Calculated properties

hybrid DFT (HSE06) predicts that GaAlSbAs [R3m] has a calculated electronic band gap of 0.22 eV. PET-OMat-S (machine-learned potential) gives Ni4PdMn3 [Pmm2] (remark: not the ground state) a lowest optical phonon frequency at Γ (imaginary shown as negative) of 70.28 cm-1. r2SCAN+rVV10 gives La4GeSeS2 [P2/m] an interband contribution to ε2 at 3 eV of 5.4 and an interband contribution to ε2 at 5 eV of 6.0. DFT (r2SCAN) gives Sn2PdMgSr [I-4m2] a real part of the dielectric constant at a wavelength of 633 nm of 2.1 and a dielectric loss factor ε″ at 633 nm wavelength of 14. DFT (r2SCAN) gives PdSrO2 [Cmme] a worst-axis resistivity scaling figure of merit ρ0 × λ of 137 ×10⁻¹⁶ Ω m². r2SCAN+rVV10 gives NaIBr [C2/m] a me* at 12° from [10−1] of 0.36 mₑ, an electron effective mass along b of 3.1 mₑ and an electron effective mass at 22° from c* of 6.3 mₑ. DFT (r2SCAN) gives InCuSeS [R3m] a real part of the dielectric constant at a wavelength of 633 nm of 6.0 and a dielectric loss factor ε″ at 633 nm wavelength of 4.0. DFT (r2SCAN) gives cupric tungstate [P-1] an E_above_hull of 45 meV atom⁻¹, an energy of cohesion of 5.62 eV atom⁻¹, a mass density of 6.07 g/cm3 and a ΔHf (incl. SOC) of -1.745 eV atom⁻¹. In experiments on CuWO4 (distorted wolframite, P-1), the density is 7.79 g/cm³ (single crystal, X-ray density, X-ray diffraction). DFT (r2SCAN) gives ScMnRbS3 [Cmcm] a magnitude of the Mn quadrupole coupling constant of 26.4 MHz, a highest zero-field quadrupole resonance frequency of the Mn nuclei of 7.82 MHz, a principal EFG component Vzz at the Sc site of 2.09 ×10²¹ V/m², a scandium electric field gradient (EFG) asymmetry parameter of 0.48, a magnitude of the Sc quadrupole coupling constant of 11.1 MHz and a highest zero-field quadrupole resonance frequency of the Sc nuclei of 2.33 MHz. PET-OMAD-S (machine-learned potential) gives Li2AlGaSe4 [I-4] an elastic stiffness coefficient c44 of 25.17 GPa, a Poisson's ratio from the Hill-averaged bulk and shear moduli of 0.306, a longitudinal wave velocity of the polycrystalline aggregate of 3.949 km/s, a polycrystalline shear wave velocity of 2.089 km/s and a Debye characteristic temperature from elastic data of 244.7 K. hybrid DFT (HSE06) predicts that V_Hf in ordered Hf0.5Zr0.5O2 [Cmmm] has a transition level ε(+/2+) measured from the VBM of 0.03 eV, a transition level ε(+/2+) measured down from the CBM of 5.28 eV, a transition level ε(0/+) measured from the VBM of 1.14 eV, a transition level ε(0/+) measured down from the CBM of 4.16 eV, a transition level ε(-/0) measured from the VBM of 1.15 eV and a transition level ε(-/0) measured down from the CBM of 4.16 eV. hybrid DFT (HSE06) gives the (100) surface plane of AuCuF4 [P-1] (a half-occupied layer of Cu termination above F, from the bulk band edges) a valence band maximum below the vacuum level of 7.94 eV. DFT (r2SCAN) predicts that CrFrF6 [R-3m] (↑↓↑↓ spin stacking of (10-10) planes) has a mass density of 4.478 g/cm3 and an average nearest-neighbor distance of 1.951 Å. r2SCAN+rVV10 gives Cu2Rb2SeS [Amm2] a Cu–S nearest-neighbor distance of 2.14 Å, a Cu–Se nearest-neighbor distance of 2.27 Å, a Rb–S nearest-neighbor distance of 3.33 Å and a Rb–Se nearest-neighbor distance of 3.40 Å. DFT (r2SCAN) gives CoRh4Si2 [R-3m] (uud state) (remark: doubtful) an E − E(parallel-spin start) of -180.5 meV per Co atom. DFT (r2SCAN) predicts that In8PdSr2 [P4/mmm] has an occupation n_4d per Pd atom of 9.3, a palladium 4d band centre (filled states only, Fermi level at zero) of -3.47 eV, an occupation n_5s per In atom of 1.3, an indium 5s band centre (filled states only, Fermi level at zero) of -5.18 eV, an occupation n_5p per In atom of 2.0 and an indium 5p band centre (filled states only, Fermi level at zero) of -2.65 eV. r2SCAN+rVV10 with HSE06 band edges gives Na on Cs's site in Cs2NaErCl6 [Fm-3m] (in the growth that favours it most) a formation energy at the VBM for charge state 0 of 0.62 eV, a formation energy at the VBM for charge state -1 of 7.19 eV and a formation energy at the VBM for charge state -2 of 14.10 eV. r2SCAN+rVV10 predicts that Tl3Bi3PaS8 [R-3m] has a magnitude of the Pa spin magnetic moment with spin-orbit coupling of 0.62 μ_B. DFT (r2SCAN) gives MoHf3Ca3N8 [R-3m] a principal EFG component Vzz at the Ca site of -3.13 ×10²¹ V/m², a calcium electric field gradient (EFG) asymmetry parameter of 0.14, a magnitude of the Ca quadrupole coupling constant of 3.09 MHz, a highest zero-field quadrupole resonance frequency of the Ca nuclei of 0.660 MHz, a principal EFG component Vzz at the Hf site of -9.46 ×10²¹ V/m² and a hafnium electric field gradient (EFG) asymmetry parameter of 0.96. PET-OMAD-S (machine-learned potential) gives BiAgTl2Cl6 [Fm-3m] a lowest optical phonon frequency at Γ (imaginary shown as negative) of -68.64 cm-1. PBEsol+DMFT predicts that Nb_Ir in Ir3Cr [Pm-3m] (doped with 8.33% niobium) has a highest long-lived on-site d-electron moment in the paramagnetic (PM) phase of 1.084 μ_B and a max. instantaneous d moment of 2.291 μ_B. HSE06 + SOC predicts that n-type conduction in TiCaTeO6 [P312] has a S at carrier concentration 1e+18 cm⁻³ and T = 600 K of -584 uV/K, a S at carrier concentration 1e+19 cm⁻³ and T = 600 K of -387 uV/K, a S at carrier concentration 1e+20 cm⁻³ and T = 600 K of -201 uV/K and a S at carrier concentration 1e+21 cm⁻³ and T = 600 K of -65 uV/K. HSE06 + SOC gives the Mg0.0625Cd0.0625Zn0.875O/ZnO interface, coherently strained to (0001)-oriented ZnO a barrier height for electrons going from Mg0.0625Cd0.0625Zn0.875O to ZnO of 0.0644 eV, a calculated bandgap of Mg0.0625Cd0.0625Zn0.875O of 2.43 eV and a calculated bandgap of ZnO of 2.47 eV. DFT (r2SCAN) predicts that ZnO [R3m] has a wavenumber of the most intense Raman band of 82 cm-1, a percentage contribution of the strongest mode to the total integrated Raman intensity of 62, a scattering efficiency per unit path length and solid angle of the strongest Raman peak of 36 ×10⁻⁹ per cm per sr, a Raman efficiency summed over all modes of 58 ×10⁻⁹ per cm per sr and a Tr(ε∞)/3 of 4.42. Experimentally, ZnO (P63mc) has an electronic permittivity of 3.7 (optical frequencies).